compound	space group	theory	result
BaScAuTe3 (barium scandium gold telluride)	Cmcm	DFT (PBEsol)	unit cell volume 697.7 Å³; number of formula units Z 4; volume per atom 29.07 Å³
BaTl2O2 (barium thallium oxide)	R-3m	r²SCAN+D3(BJ)	unit cell volume (hexagonal axes, 15 atoms) 336.1 Å³
Sn4GeSi3	R3m	GFN1-xTB (tight binding)	conventional cell volume (hexagonal axes) 666.3 Å³; number of formula units Z 3; volume per atom 27.76 Å³
Ga3AlO6	R3	r2SCAN meta-GGA	unit cell volume (hexagonal axes, 30 atoms) 280.3 Å³
HfMoZrSnSe8	P-1	rev-vdW-DF2	cell volume (12 atoms) 292.4 Å³
Co3SiP5	Pmn21	DFT (PBEsol)	unit-cell volume (18 atoms) 227.0 Å³; volume per atom 12.61 Å³
SnHfO3	Pm-3m	DFT (PBE)	unit cell volume 69.98 Å³; number of atoms in the cell 5
Pb2CGe	R3m	r2SCAN meta-GGA	unit-cell volume (hexagonal axes, Z = 3) 302.2 Å³
HfZrCr2Mo2 intermetallic	Imm2	AM05	cell volume (12 atoms) 192.4 Å³
BAl3P2As2	Pmm2	PET-OMat-S (machine-learned potential)	unit cell volume 157.2 Å³; number of formula units Z 1
LiHfPdIn intermetallic	F-43m	r2SCAN meta-GGA	unit cell volume 270.9 Å³; number of formula units Z 4
cotunnite-type PbBr2	Pnma	HSEsol	conventional cell volume (12 atoms) 361.1 Å³
CaCrO4	I41/a	r2SCAN meta-GGA	unit cell volume 295.4 Å³; number of atoms in the cell 24
BaTiAs2O8	P-3	optB86b-vdW	volume of the unit cell (Z = 1) 170.7 Å³
In2GaAs3 (indium gallium arsenide)	I-4m2	PET-OMAD-S (machine-learned potential)	cell volume 316.2 Å³; number of formula units Z 2
Ca2Sc2O5 (calcium scandium oxide)	C2/m	r2SCAN meta-GGA	volume of the unit cell 231.5 Å³; number of formula units Z 2; volume per atom 12.86 Å³
InSbNP	P3m1	PET-OMAD-S+D3(BJ) (machine-learned potential)	unit cell volume 81.54 Å³; number of atoms in the cell 4
Nowotny–Juza lithium zinc phosphide	-	PBE+D3	volume of the conventional unit cell 183.7 Å³; number of formula units Z 4; volume per atom 15.31 Å³
GaAl5SbAs5	P3m1	HSE06 hybrid DFT	volume of the conventional unit cell (Z = 1) 287.4 Å³
scheelite-type SrMoO4	I41/a	rVV10+U	conventional cell volume (Z = 4) 357.0 Å³
K2PbMnI6 (potassium lead manganese iodide)	R-3	r²SCAN+U+rVV10	volume of the unit cell (hexagonal axes) 1232 Å³; number of formula units Z 3; volume per atom 41.06 Å³
L11 PtCu	R-3m	DFT-LDA	conventional cell volume (hexagonal axes, 6 atoms) 78.51 Å³
β-InSe	P63/mmc	PBE+D3(BJ)	cell volume V 236.3 Å³; number of formula units Z 4; volume per atom 29.53 Å³
NiTa2S5 (nickel tantalum sulfide)	Cmcm	r²SCAN+rVV10	conventional cell volume 630.4 Å³; number of formula units Z 4
Ba3RuPd4Au4	P2	r²SCAN+rVV10	cell volume V (Z = 2) 503.7 Å³
TiCo	P4/nmm	DFT (PBEsol)	unit-cell volume 52.28 Å³; number of atoms in the cell 4
calcium metastannate	P4/mbm	DFT-LDA	cell volume 121.0 Å³; number of formula units Z 2
K2Na2SeTe	P4mm	PET-OMAD-S (machine-learned potential)	conventional cell volume 187.5 Å³; number of atoms in the cell 6
CaAuGa6 intermetallic	P4/mmm	r2SCAN meta-GGA	conventional cell volume (Z = 1) 156.2 Å³
V5Ge (vanadium germanide)	Cmmm	DFT-LDA	cell volume (Z = 2) 151.8 Å³
orthorhombic Nd2TiO5	-	r2SCAN meta-GGA	unit-cell volume (Z = 4) 474.6 Å³
anhydrous magnesium sulfate	Pmn21	PET-MAD-S 1.6+D3(BJ) (machine-learned potential)	unit-cell volume 125.9 Å³; number of atoms in the cell 12